First-principles data

r2SCAN predicts that the (021) face of cerium hafnium oxide CeHfO4 (space group #15) (on: cation) has an E_ad of NH3 on a metal(loid) cation of -1.19 eV.
r2SCAN gives the (10-10) face of barium platinum zirconium oxide Ba3Pt2ZrO9 (space group #194) (on: cation) (remark: with the NH3 split) an E_ad of NH3 on a metal(loid) cation of -1.33 eV.